DFT results

[DFT-PBE] rubidium bismuth sulfide (RbBiS₂) [R3̄m]: electron effective mass = 0.25 electron masses
[DFT-r2SCAN] magnesium beryllium phosphide (MgBe₅P₄) [R3m]: volume = 13.8 Å³ per atom
[DFT-r2SCAN] Lu2AlSi2 [Immm]: density = 7.62 g/cm³, energy above competing phases = -17 meV/atom, cohesive energy = 5.05 eV/atom, states at Fermi level = 0.44 per eV per atom
[HSEsol] lithium yttrium bromide (LiYBr₂) [P6₃/mmc]: formation energy = -1.43 eV per atom
[GLLB-SC] zinc monoxide, -0.8% (0001) biaxial strain: electron effective mass = 0.23 electron masses; vs experimental value: unstrained ZnO (hexagonal (C6v), P63mc): electron mass 0.28 m_e (single crystal)
[r2SCAN+rVV10 with independent particles and HSE06's gap] NaMgAs [P4/nmm]: electronic permittivity by independent particles = 7.16, spread of the onset of absorption between polarisations = 0.44 eV, limiting solar efficiency of a film 500 nm thick = 24.2 %, absorption coefficient at 589 nm = 2.67 per μm
[DFT-PBE] CaSrTi2O6 [P4/mmm], on the lattice of CaSrHf2O6 (remark: doubtful): hole mass (harmonic mean over directions) = 1.279 m_e
[PBE against the same mixture] BaAgH [Cmcm], compare: mixture: energy in PBE above the mixture of its competing phases = 65 meV per atom
[r2SCAN+U] potassium manganese oxide (K₂MnO₃) [C2/c]: calculated least direct gap = 2.73 eV
[r2SCAN+U] TiVO4 [Pmc21]: bulk modulus = 89 GPa
[DFT-r2SCAN] ordered K₀.₅Na₀.₅N₃ [I422]: electronic permittivity = 2.57, lowest optical vibration = 26 cm⁻¹, highest vibration at Γ, with the longitudinal shift = 2177 cm⁻¹
[DFT-r2SCAN] CaNbO3 [Imma] (remark: the magnetic order is undecided): magnetic moment = 0.03 μB per atom